First-principles data

| compound | space group | method | remark | result |
|---|---|---|---|---|
| ZnHgB4C2Si2 | Pm | PET-MAD-S 1.6 (machine-learned potential) | - | cell volume V 131.4 Å³; number of formula units Z 1; volume per atom 13.14 Å³ |
| MgZnNi4O8 | I-4 | DFT (LDA) | doubtful | cell volume (28 atoms) 265.8 Å³ |
| InGaTe2 | Cm, #8 | PET-OMAD-S+D3(BJ) (machine-learned potential) | doubtful: it relaxed to a cell whose proportions differ from the given one's by over 8% | conventional cell volume 208.1 Å³; number of atoms in the cell 8 |
| cotunnite-type SnCl2 | Pnma, #62 | DFT-PBEsol | - | unit cell volume (Z = 4) 303.2 Å³ |
| stannite Cu2CdSnS4 | - | PET-OMat-S (machine-learned potential) | - | conventional cell volume (Z = 2) 347.4 Å³ |
| CsPbBiF6 | P312 | DFT-PBEsol | - | volume of the conventional unit cell (Z = 1) 218.7 Å³ |
| NbAs2 | C2/m, #12 | DFT-HSE06 | - | cell volume (Z = 4) 213.0 Å³ |
| wurtzite BeTe | P63mc, #186 | GFN1-xTB (tight binding) | - | cell volume V 85.67 Å³; number of formula units Z 2 |
| V6BC3 | Amm2 | DFT-r2SCAN | - | cell volume V 185.3 Å³; number of atoms in the cell 20 |
| Li5Sr2Pd5 | Pmmm, #47 | MS2 | - | cell volume (Z = 1) 214.1 Å³ |
| NaLiPu2S4 | Cmcm, #63 | DFT-r2SCAN | - | unit-cell volume 759.0 Å³; number of atoms in the cell 32; volume per atom 23.72 Å³ |
| La2S2Te | Immm, #71 | optB88-vdW | - | unit cell volume (10 atoms) 362.3 Å³ |